First-principles data

r2SCAN predicts that Sr2Ge2Si (space group P21/m) has a volume of 26 Å³ per atom.

HSE03 gives LaPtAs (space group I4_1md) an elastic constant C33 of 215.0 GPa, an elastic constant C44 of 36.81 GPa, a Poisson's ratio (Hill average) of 0.330, a longitudinal speed of sound in a polycrystal of 4.149 km/s, a transverse speed of sound in a polycrystal of 2.089 km/s and an elastic Debye temperature of 246.6 K.

r2SCAN predicts that La2Zn3Ge (space group Pmm2) has a states at the Fermi level per eV per atom of its element (La 5d) of 1.30, a states at the Fermi level per eV per atom of its element (La 4f) of 0.081, a states at the Fermi level per eV per atom of its element (Zn 3d) of 0.013, a states at the Fermi level per eV per atom of its element (Ge 4s) of 0.012 and a states at the Fermi level per eV per atom of its element (Ge 4p) of 0.16.

HSE06 + spin-orbit coupling gives hexagonal diamond Si (space group P6_3/mmc) a undoped Seebeck coefficient with scattering by density of states (600 K) of 193 μV/K and a undoped Seebeck coefficient with scattering by density of states (900 K) of 148 μV/K.

r2SCAN+U predicts that Rb2NiPt2O6 (space group C2/m) has a Curie Weiss temperature of -1.5 K.

r2SCAN predicts that a (101)-oriented surface of D023 TiAl3 (Al-terminated, with Al, Al and Ti beneath) has a work function of 4.7 eV.

r2SCAN gives SrCaPb (space group Pnma) (absolute temperature 600 K) a cubic forces at classical thermal displacements percent of harmonic of 27, a four phonon percent of heat carrying phonons scattering of 17 and a tunnelling percent of conductivity of 12.

r2SCAN, from the Fermi surface predicts that SiTe2 (space group P-3m1) has a mean plasma frequency in r2SCAN of 3.76 eV.

r2SCAN gives MgCu2Au2 (space group C2/m) an electrons per atom (filled shells, Cu 3d) of 9.8, a band centre from the Fermi level (filled shells, Cu 3d) of -2.68 eV, an electrons per atom (filled shells, Au 5d) of 9.8 and a band centre from the Fermi level (filled shells, Au 5d) of -5.06 eV.

r2SCAN + spin-orbit coupling gives Ni2GeSe3 (space group Imm2) a magnetic anisotropy constant of 0.045 MJ/m³.

r2SCAN shifted to the HSE06 gap gives NdSeF (space group P4/nmm) a refractive index at 589 nm (across c) of 2.78 and a refractive index at 589 nm (along c) of 2.44.

r2SCAN gives GdY3(PO4)4 (space group Cm) a shear modulus of 63.0 GPa, a Young's modulus of 166 GPa, a Poisson ratio of 0.31, a density of 4.60 g/cm³, a hydrostatic bulk modulus of 143 GPa and a universal anisotropy index of 3.4.

r2SCAN+rVV10 predicts that CuPdTe3 (space group P2_1/m) has a resistivity times mean free path along worst axis of 65.0 ×10⁻¹⁶ Ω m².

r2SCAN+rVV10 gives Ba3Mg2As4 (space group C2/m) a bulk over shear modulus of 1.56, a longitudinal sound speed of 4.15 km/s, a transverse sound speed of 2.44 km/s, a mean sound speed of 2.70 km/s, a Debye temperature of 261 K and a minimum lattice thermal conductivity of 0.53 W/(m K).

r2SCAN+rVV10 predicts that LaHfYTaOx glass (La:Hf:Y:Ta = 50:20:16:14) (remark: a learned potential made the glass) has a mean Born charge (Hf) of 4.76 e, a mean Born charge (La) of 4.16 e, a mean Born charge (O) of -2.53 e, a mean Born charge (Ta) of 5.48 e and a mean Born charge (Y) of 3.80 e.

HSE06 gives Ba2HoUO6 (space group I4/m) (remark: 4f levels left out) a calculated least direct gap of 4.03 eV.